Formula	Symmetry	Method	Remark	Result
CoNi2Ga2Ge	P212121	r2SCAN	-	total magnetic moment 0.00 μB/formula unit
Li3Fe3PtO8	R-3m, rhombohedral	HSE06	not the ground state	net moment per formula unit 15.00 μB
YGeSi	Cmcm, orthorhombic	r2SCAN+rVV10	-	net moment 0.00 μB/formula unit
Na2ZnGeS4	I-4	r2SCAN	-	net moment 0.00 μB/formula unit
MnFe7	P2/m, monoclinic	LDA	another spin order may be lower	total magnetic moment 15.68 μB per formula unit
SrLaZn2	P4/mmm, tetragonal	r2SCAN	-	magnetic moment per formula unit 0.3 μB
Cr5Fe3	Cmmm, orthorhombic	LDA	other calculations of this phase find no net moment	net magnetic moment 5.25 μB/formula unit
HgBi2	P-3m1, trigonal	PBEsol	-	net moment 0.00 μB/formula unit
NiZrO3	R-3, rhombohedral	SCAN	other calculations of this phase find no net moment	magnetic moment 2.0 μB/formula unit
Mn2NiZn	P4/mmm, tetragonal	PBEsol	another spin order may be lower	net magnetic moment 7.20 μB/formula unit
LiW3O5N	Cmc2_1, orthorhombic	r2SCAN+U	-	net moment 0.00 μB/formula unit
NaLa3I4	P-3m1, trigonal	PBEsol	-	net moment 0.00 μB/formula unit
InC2	C2/m, monoclinic	r2SCAN+rVV10	-	magnetic moment 0.00 μB/formula unit
Fe5Ge2	Ibam, orthorhombic	PBEsol	another spin order may be lower	total magnetic moment 8.93 μB/formula unit
Sr2InTaO6	I4/m, tetragonal	r2SCANh	-	total magnetic moment 0.00 μB/formula unit
OsPt3Si4	Pm, monoclinic	r2SCAN	-	total magnetic moment per formula unit 0.00 μB
EuMgSi	Pnma	PBE+U	-	total magnetic moment 0.00 μB/formula unit
Sc5MgAl4	P4/mmm, tetragonal	r2SCAN	-	net magnetic moment 0.00 μB per formula unit
Ti4Fe3Rh4Sn4	P-43m	r2SCAN	-	magnetic moment 1.59 μB per formula unit
Li2HfF6	P-31m	r2SCAN	-	net magnetic moment 0.00 μB per formula unit
ZnCoTe2O6	P2_1/c, monoclinic	r2SCAN	another spin order may be lower	total spin moment 3.0 μB per formula unit
Li2ZrTeO6	R3, rhombohedral	r2SCAN+rVV10	-	magnetic moment 0.00 μB per formula unit
Cu3Mn3O8	P4_32_12, tetragonal	r2SCAN+U	-	magnetic moment 8.00 μB/formula unit
GdYBr6	C2, monoclinic	r2SCAN+rVV10	-	magnetic moment 7.00 μB per formula unit